Simulation summary

Within PBEsol, Ti2Ag2Cu2InAl (P-4m2) is found to have a volume of the unit cell of 123.6 Å³, a number of atoms in the cell of 8 and a volume per atom of 15.44 Å³.